As4 Be1 Ge2 Zn1 (I4̄), under uniaxial strain of -0.5% in the [110] direction
functional: r2SCAN
remark: without LO-TO splitting
highest optical phonon frequency at Γ: 511 1/cm

CsSbTeO6 (P312)
functional: MACE-MPA-0 (machine-learned potential)
remark: without LO-TO splitting
highest optical phonon frequency at Γ: 647 1/cm

In2 Se1 (P3̄m1)
functional: HSEsol+SOC
remark: without LO-TO splitting
highest optical phonon frequency at Γ: 127 1/cm

Al2 Lu1 Si2 (P3̄m1), (0001) biaxial strain, ε = +0.8%
functional: PET-OMat-S (machine-learned potential)
remark: without LO-TO splitting
highest optical phonon frequency at Γ: 361 1/cm

Au1 Ca2 P2 Pt1 (P6̄m2), +4.5% (001) biaxial strain, out-of-plane dimension fixed
functional: r2SCAN
remark: without LO-TO splitting
highest optical phonon frequency at Γ: 262 1/cm

Ag2 F7 Sn1 (C2/c)
functional: r2SCAN
remark: without LO-TO splitting
highest optical phonon frequency at Γ: 547 1/cm

Al1 B3 Ca1 O7 (Cmme)
functional: r2SCAN
remark: without LO-TO splitting
highest optical phonon frequency at Γ: 1242 1/cm

Ag1 Ca1 F6 Rh1 (P4₂nm)
functional: r2SCAN
remark: has imaginary modes; without LO-TO splitting
highest optical phonon frequency at Γ: 553 1/cm

full-Heusler MnCo₂Si, (110) biaxial strain, ε = +3%
functional: HSE06
remark: without LO-TO splitting
highest optical phonon frequency at Γ: 332 1/cm

Cs1 H3 Pd1 (P6₃/mmc)
functional: MACE-MPA-0 (machine-learned potential)
remark: without LO-TO splitting
highest optical phonon frequency at Γ: 1313 1/cm

ordered Cd₀.₅Hg₀.₂₅Zn₀.₂₅Te (P3m1), +4.5% [0001]/[112̄0] shear strain
functional: HISS
remark: without LO-TO splitting
highest optical phonon frequency at Γ: 182 1/cm

La3YAl4S12 (Pm)
functional: MACE-MPA-0 (machine-learned potential)
remark: without LO-TO splitting
highest optical phonon frequency at Γ: 332 1/cm